Simulation summary

crystal	space group	case	theory	result
Mg$_3$SSe$_2$	Cc, no. 9	-	Boltzmann equation in r2SCAN+rVV10	ratio of the best direction's lattice thermal conductivity to the worst's at 300 K by the Boltzmann equation in r2SCAN 1.21; lattice thermal conductivity in its worst direction at 300 K by the Boltzmann equation in r2SCAN 11.05 W/(m K); mean width of the phonons, as a share of their frequency, at 300 K by the Boltzmann equation in r2SCAN 0.78 %; mean lattice thermal conductivity in r2SCAN with dispersion forces at 300 K 12.2 W/(m K)
CoSc$_2$	I4/mcm, no. 140	-	BLYP	net moment 0.00 μB/atom
MgNiIrGa	F-43m	-	r²SCAN	shear modulus 54.2 GPa; Young's modulus 147 GPa; Poisson ratio 0.35; density 10.7 g/cm³; hydrostatic bulk modulus 168 GPa; universal anisotropy index 3.8
Cl$_9$Cs$_3$MgMn$_2$	R3m, no. 160	-	r2SCAN+U+rVV10	energy above hull 2 meV/atom; density 3.47 g/cm³
K3YSb2O6	P-3m1	-	r²SCAN	shear modulus 30 GPa; Young's modulus 73 GPa
AlBN$_2$	Pmc2$_1$, no. 26	-2.4% biaxial strain parallel to (100)	GGA-PBEsol	lowest optical phonon at the zone centre (negative if imaginary) 254.1 cm⁻¹; mean lattice thermal conductivity at 300 K 70.57 W/(m K); mean lattice thermal conductivity at 300 K with a single isotope of each element 71.56 W/(m K)
Al$_7$Ga$_2$Y$_3$	Cmmm, no. 65	-	r²SCAN	electrons per atom (filled shells, Y 4d) 2.3; band centre from the Fermi level (filled shells, Y 4d) -2.15 eV; electrons per atom (filled shells, Ga 4s) 1.0; band centre from the Fermi level (filled shells, Ga 4s) -7.56 eV; electrons per atom (filled shells, Ga 4p) 2.4; band centre from the Fermi level (filled shells, Ga 4p) -3.71 eV
N$_{15}$Nb$_4$O$_4$Ti$_{13}$	P$\bar{3}$m1, no. 164	nonmagnetic calculation	r²SCAN	volume 10.2 Å³/atom